Calculated properties

With MACE-MPA-0 (machine-learned potential), we obtain for FeCuB2 (iron copper boride) (Imm2) a unit cell volume of 74.91 Å³ and a number of formula units Z of 2.
Calculations on Ti2HfCN2 (P3m1) with r²SCAN yield a unit cell volume of 62.89 Å³ and a number of formula units Z of 1.
With PET-OMat-S (machine-learned potential), we obtain for the Ti-Co-Cu compound Ti2CoCu (P4/mmm) a unit cell volume (4 atoms) of 54.99 Å³ and a volume per atom of 13.75 Å³.
Calculations on Ra2InNbO6 (radium indium niobium oxide) (Fm-3m) with r²SCAN yield a unit cell volume of 592.4 Å³ and a number of atoms in the cell of 40.
Calculations on VO (R-3m) with PBE+U yield a unit cell volume (hexagonal axes, Z = 3) of 62.95 Å³.
With MACE-MPA-0+D3(BJ) (machine-learned potential), we obtain for Hg6S2SeTe3 (Cm) a unit cell volume of 746.9 Å³ and a number of formula units Z of 2.
Calculations on BaNiCr2O8 (barium nickel chromium oxide) (R-3) with r²SCAN+U yield a unit cell volume (hexagonal axes) of 474.5 Å³ and a number of atoms in the cell of 36.
With LAK, we obtain for LiGaO2 (Pna21) a unit cell volume of 175.2 Å³ and a number of atoms in the cell of 16.
With MACE-MPA-0 (machine-learned potential), we obtain for ordered Mg0.4Cd0.6O (Imm2) a unit cell volume of 297.4 Å³, a number of atoms in the cell of 20 and a volume per atom of 14.87 Å³.
Calculations on the Hf-Cu-Zn compound HfCu2Zn (P4/mmm) with r²SCAN+SOC yield a unit cell volume (4 atoms) of 59.81 Å³.
With r²SCAN, we obtain for the Ir-Pd-Al compound IrPd2Al4 (Cmmm) a unit cell volume of 213.1 Å³, a number of formula units Z of 2 and a volume per atom of 15.22 Å³.
Calculations on PdHfO4 (Pca21) with r²SCAN yield a unit cell volume (Z = 12) of 812.9 Å³ and a volume per atom of 11.29 Å³.